Simulation summary

Crystal; Symmetry; Case; Functional; Result
Ti3IrC; Imma; -; r2SCAN meta-GGA; "average Bader volume per Ti atom 9.6 Å^3; average Bader volume per Ir atom 28.5 Å^3; average Bader volume per C atom 13.1 Å^3"
Cs3BaCa2Cl9; P-3m1; -; r2SCAN+rVV10; "hole eff. mass (ab plane) 2.9 m_0; hole mass parallel to the c-axis 3.6 m_0"
La2S2Po; No. 164; -; SOGGA; formation enthalpy -1.90 eV per atom
LiRhGa2 (111) surface; No. 225; Li termination above Ga; r2SCAN meta-GGA; work function 2.83 eV
VNi6; No. 166; -; r2SCAN meta-GGA; "mean net atomic charge of V from Bader analysis 1.16 e; mean net atomic charge of Ni from Bader analysis -0.19 e"
U2(PO4)3; No. 9; -; r2SCAN+U; "formation energy relative to the convex hull 0.0 meV/atom; calculated density 4.28 g/cm3"
YSc2Mg; No. 71; -; r2SCAN meta-GGA; "mean net atomic charge of Y from Bader analysis 0.90 e; mean net atomic charge of Mg from Bader analysis -1.20 e"
Mg3CdSSeTe2; Cm; -; HSE06 hybrid DFT; calculated lowest direct bandgap 2.395 eV
C15H12ClFN2O5; No. 2; -; r2SCAN+rVV10; "conduction-band effective mass at 11° to the b direction 12 m_0; electron eff. mass (17° off the (100) normal) 33 m_0"
LaTi2AlC; No. 123; -; r2SCAN meta-GGA; lowest optical phonon frequency at Γ (imaginary shown as negative) -179.6 cm-1
Sc2Si; No. 140; -; r2SCAN meta-GGA; average volume per atom 20.3 A^3/atom
Na2CdSbH; No. 123; -; vdW-DF2; formation enthalpy -0.24 eV per atom
Li2CdGeSe2S2; No. 1; -; MACE-MPA-0 (machine-learned potential); lowest optical phonon frequency at Γ (imaginary shown as negative) 64.81 cm-1
Fe5Al3; No. 229; -; r2SCAN meta-GGA; calculated E_gap 0.00 eV
CsCl-type CsAu; -; holes in the valence band; r2SCAN + SOC; "thermopower S with 1e+18 carriers/cm³ at 900 K 453 μV K⁻¹; thermopower S with 1e+19 carriers/cm³ at 900 K 261 μV K⁻¹; thermopower S with 1e+20 carriers/cm³ at 900 K 106 μV K⁻¹"
C10H10BaO8S2; No. 15; -; r2SCAN+rVV10; "formation energy relative to the convex hull 160 meV/atom; atomization energy per atom 5.01 eV per atom; calculated density 2.38 g/cm3"